First-principles data

CrGeSe3 (P2_1/m, No. 11) by r2SCAN+rVV10 -> enthalpy of formation -0.53 eV per atom
ZnBeSe2 (Cm) by r2SCAN -> stiffness coefficient c11 130 GPa, stiffness coefficient c12 37.0 GPa, stiffness coefficient c13 48.4 GPa, stiffness coefficient c22 124 GPa, stiffness coefficient c23 46.2 GPa, stiffness coefficient c33 124 GPa